First-principles data

vdW-DF-cx predicts that Ag2CuTaTe4 [P-42m, No. 111] has a cell volume (8 atoms) of 231.6 Å³.

PBEsol gives CaHSCl [P6_3mc, No. 186] a cell volume of 187.1 Å³, a number of atoms in the cell of 8 and a volume per atom of 23.39 Å³.

PBE gives AuInSTe [R3m, No. 160] a cell volume (hexagonal axes, 12 atoms) of 355.7 Å³.

PBEsol predicts that PdP2 [C2/c, No. 15] has a cell volume (12 atoms) of 197.6 Å³.